{"formula": "Ni2PtP", "sg": "Cmcm", "xc": "r2SCAN", "interband ε2 (0.5 eV)": 44, "interband ε2 (0.75 eV)": 42, "interband ε2 (1 eV)": 34, "interband ε2 (1.25 eV)": 26, "interband ε2 (1.5 eV)": 25, "interband ε2 (2 eV)": 19}